Calculated properties

[DFT (r2SCAN)] La2Au3In5 (Cmc21): formation energy = -0.68 eV per atom
[r2SCAN+rVV10 shifted to the HSE06 gap] N1 Sn1 Te1 (P2_1/c): refractive index extrapolated to infinite wavelength = 4.55, clamped-ion dielectric permittivity ε(∞) = 20.7, optical anisotropy Δn in the long-wavelength limit = 2.585, Δn at 589 nm = 1.083, direct optical absorption onset E_onset at 1 μm⁻¹ = 0.93 eV, computed absorption onset relative to the band gap = 0.01 eV
[r2SCAN with spin–orbit coupling] Sc2WFe3 (P63/mmc): MAE density = 2.35 MJ/m³, E_MAE = 0.45 meV per magnetic atom
[DFT (r2SCAN)] Bi2 Ca6 N1 O1 (Fm-3m): ε1 at 633 nm = 5.2, imaginary relative permittivity (2nk) at 633 nm = 0.68
[DFT (r2SCAN)] L12 Fe3Ge: unit-cell parameter a = 3.666 Å, ρ = 8.095 g/cm^3, average nearest-neighbour interatomic distance = 2.592 Å, shortest bond length from Ge to its first coordination sphere = 2.592 Å, maximum first-shell bond length around germanium = 2.592 Å [expt.: a = 3.66 Å (cubic L1_2 (ε1))]
[DFT (r2SCAN)] Y4ScRh5 (P4/mmm), (110) surface, ending in Y4ScRh5 over Y4ScRh5: work function Φ = 3.59 eV
[r2SCAN+U] Ba2 Mn1 O6 Te1 (Fm-3m): root-mean-square displacement of Ba along one axis at 298 K = 0.076 Å, root-mean-square displacement of Mn along one axis at 298 K = 0.072 Å, root-mean-square displacement of Te along one axis at 298 K = 0.053 Å, root-mean-square displacement of O along one axis at 298 K = 0.089 Å
[DFT (r2SCAN)] Ba2 Ir3 Pt1 Sb4 (P-4m2): mean atomic volume = 23.5 A^3/atom
[DFT (LDA)] S2 Se4 Sn3 (P3m1): computed band gap = 0.40 eV
[HSE12] Ni2Co3 (I4/mmm): magnetic moment = 1.47 μB/atom [expt.: Co0.6Ni0.4 (alloy, Fm-3m): saturation moment per atom 1.33 μB]
[r2SCAN+rVV10] PtSn2Bi2Se2 (C2/m): ⟨V_Bader⟩(Pt) = 24.8 Å^3, ⟨V_Bader⟩(Sn) = 24.3 Å^3, ⟨V_Bader⟩(Bi) = 27.3 Å^3, ⟨V_Bader⟩(Se) = 30.5 Å^3
[DFT (r2SCAN)] Ca5 Cu2 Sn5 (Immm): unscreened plasma energy of the conduction electrons = 3.60 eV, lowest of the three principal unscreened plasma energies = 3.48 eV, lowest plasmon energy ħω_pl = 12.57 eV, solar absorptance of an opaque sample = 48 %, visible light transmission (VLT) through a 10 nm film = 27 %, width of the hyperbolic region = 0.00 eV
[DFT (r2SCAN)] As2 Mg1 Zn2 (P-3m1): mean atomic volume = 19.0 A^3/atom
[HSE06 with spin–orbit coupling] Br6 In2 Zr1 (P4/mnc), electron carriers: highest power factor normalised by the relaxation time at room temperature = 9.9 ×10¹⁰ W/(m K² s), highest power factor normalised by the relaxation time at 600 K = 21 ×10¹⁰ W/(m K² s), highest power factor normalised by the relaxation time at 900 K = 25 ×10¹⁰ W/(m K² s)
[MACE-MPA-0 (machine-learned potential)] Ge2 Hf1 Ni2 Si2 Zr1 (Pmm2), 1 + 1 superlattice: Hill shear modulus = 78.57 GPa, E_Hill = 194.6 GPa, maximum zone-centre phonon frequency ω_max of the modelled cell = 330.6 cm-1, νH = 0.238, longitudinal acoustic velocity (polycrystalline average) = 5.408 km s⁻¹, speed of sound (shear waves, polycrystal) = 3.171 km s⁻¹
[r2SCAN+rVV10] Mg4TeSe3 (R-3m), (01-18) surface: specific surface energy = 0.48 J/m^2
[r2SCAN+rVV10] Zr–Hf–La–Ti–O glass (12.2 at.% Zr, 8.7 at.% Hf, 8.7 at.% La, 5.2 at.% Ti and 65.2 at.% O) (remark: a learned potential made the glass): average BEC of Hf = 4.94 e, average BEC of La = 4.28 e, average BEC of O = -2.54 e, average BEC of Ti = 4.61 e, average BEC of Zr = 5.02 e
[DFT (r2SCAN)] Cr1 O6 Sr1 Te1 (P312): vibrational contribution to the free energy at 50 K = 71 meV per atom, vibrational contribution to the free energy at 100 K = 70 meV per atom, vibrational contribution to the free energy at 200 K = 61 meV per atom, vibrational contribution to the free energy at 298 K = 45 meV per atom, vibrational contribution to the free energy at 600 K = -39 meV per atom, vibrational contribution to the free energy at 1000 K = -204 meV per atom
[r2SCAN with HSE06 band edges] Ca2SiB2O7 (P-421m), Be on B's site, in the growth that favours it most (remark: further charges may be stable): formation energy for EF in the middle of the band gap = -0.59 eV
[DFT (r2SCAN)] BaTa8O14 (Pbam): energy above the convex hull = 0.0 meV per atom, cohesive energy per atom = 7.42 eV per atom, ρ = 10.49 g/cm^3, formation energy per atom including spin-orbit coupling = -2.833 eV per atom
[TM] Al1 Co1 Pt1 Ti1 (F222) (remark: doubtful: the average over energy may be far from the value at the Fermi level itself, and can even change the other way): near-Fermi-level density of states (DOS, window half-width ≈ 0.4 eV) = 0.621 states/eV per atom
[r2SCAN+rVV10] La1 Pt1 Sb1 (F-43m): modulus of rigidity = 30.2 GPa, Young's modulus = 81.9 GPa, ν = 0.36, ρ = 9.59 g/cm^3, bulk modulus of elasticity = 95.8 GPa, universal elastic anisotropy index = 1.3
[DFT (r2SCAN)] As4 Mn1 Ni1 (P2/m): K0 = 82 GPa
[HSE06 with spin–orbit coupling] GeSeS (Pmm2), electrons: (PF/τ)_max (300 K, abs(S) ≥ 100 μV/K) = 3.9 ×10¹⁰ W/(m K² s), (PF/τ)_max (600 K, abs(S) ≥ 100 μV/K) = 23 ×10¹⁰ W/(m K² s), (PF/τ)_max (900 K, abs(S) ≥ 100 μV/K) = 48 ×10¹⁰ W/(m K² s)